## CdIn2SiTe4 (I-42m, #121)
r²SCAN results
volume of the unit cell: 510.1 Å³
number of atoms in the cell: 16
volume per atom: 31.88 Å³